Computed values

crystal; symmetry; theory; result
LiCaBN2; I-4m2, tetragonal; PET-OMAD-S (machine-learned potential); unit-cell volume (10 atoms) 159.1 Å³
Y2SiC2N6; C2/m; PET-OMat-S (machine-learned potential); "unit-cell volume 298.2 Å³; number of formula units Z 2; volume per atom 13.55 Å³"
melilite-type Sr2MgSi2O7; -; r2SCAN; "unit-cell volume 332.2 Å³; number of formula units Z 2"
MgHgZn2S4; R3m, rhombohedral; PET-OMat-S (machine-learned potential); "unit-cell volume (hexagonal axes) 540.4 Å³; number of atoms in the cell 24"